Computed values

r²SCAN predicts that TiIrP in P21/m has a resistivity times mean free path along worst axis of 72.4 ×10⁻¹⁶ Ω m².

EAM (force field) gives Pt6Cu5Al in Cmmm (remark: doubtful: it relaxed to a cell whose proportions differ from the given one's by over 8%) a shear modulus (Hill average) of 53.53 GPa, a Young's modulus (Hill average) of 147.0 GPa, a Poisson's ratio (Hill average) of 0.373, a longitudinal speed of sound in a polycrystal of 4.073 km/s, a transverse speed of sound in a polycrystal of 1.835 km/s and an elastic Debye temperature of 260.8 K.

optPBE-vdW gives WMoRu2 in Pmmm (same cell size and shape as WMoPt2) a density of states within about 0.2 eV of the Fermi level of 1.290 states/eV per atom and a mean Fermi velocity of 4.151 10⁵ m/s.

r²SCAN predicts that MnPd3Zn2 in P4/mmm has a magnetic moment of 0.00 μB/atom.

MACE-MPA-0 (machine-learned potential) predicts that the (100) MgMnSi surface in P4/nmm (3.8 Å slab) has a surface energy of 1.34 J/m2.

r2SCAN + spin-orbit coupling predicts that hole carriers in Li2Nb4O11 in C2/c has a Seebeck coefficient at 600 K (doping 1e+18 per cm³) of 765 μV/K, a Seebeck coefficient at 600 K (doping 1e+19 per cm³) of 567 μV/K, a Seebeck coefficient at 600 K (doping 1e+20 per cm³) of 371 μV/K and a Seebeck coefficient at 600 K (doping 1e+21 per cm³) of 189 μV/K.

r²SCAN predicts that ScCo4B4 in P4_2/nmc has a quadrupole coupling size (Co) of 16.2 MHz, a highest NQR line (Co) of 3.42 MHz, a field gradient Vzz (B) of -0.62 ×10²¹ V/m², a field gradient's asymmetry (B) of 0.55, a quadrupole coupling size (B) of 0.607 MHz and a highest NQR line (B) of 0.318 MHz.

r2SCAN+rVV10 gives Im-3m Fe(100) on Pnnm CuSe2(101) a work of separation of 2.68 J/m², a shortest distance across of 2.37 Å and a contact potential of -1.30 eV.

r²SCAN gives Zr6AgBi in Fmmm a resistivity times mean free path along worst axis of 29.9 ×10⁻¹⁶ Ω m².

r2SCAN with HSE06 band edges gives the V(O) defect in MgO (remark: further charges may be stable) a unpaired electrons (charge +2) of 0.00, a unpaired electrons (charge +1) of 1 and a unpaired electrons (charge 0) of 0.00.

HSE predicts that Ba4Ir2O9 in P-3m1 has a calculated gap of one spin of 3.65 eV.

r²SCAN gives InAl7N5AsP2 in Pm a volume of 14.5 Å³/atom.

r2SCAN shifted to the HSE06 gap gives Rb3TaH8 in C2/c a refractive index at long wavelengths of 1.73, an electronic permittivity of 2.98, a refractive index at 589 nm of 1.76, a birefringence at long wavelengths of 0.004, a birefringence at 589 nm of 0.009 and a Abbe number of 27.

r2SCAN+rVV10 shifted to the HSE06 gap gives Ba2MnTe3 in Pnma a calculated onset above band gap of 0.43 eV, an onset of direct absorption at 10 per μm of 2.94 eV, a direct absorption at 589 nm of 0.00 per μm and an efficiency of an ideal solar cell 0.5 μm thick by direct absorption of 11.2 %.

r²SCAN gives YFeO3 in R3m a bulk modulus of 170 GPa.

GGA-PBEsol predicts that Sc2RuNi in P4/mmm has a lowest optical phonon at the zone centre (negative if imaginary) of 143.7 cm⁻¹.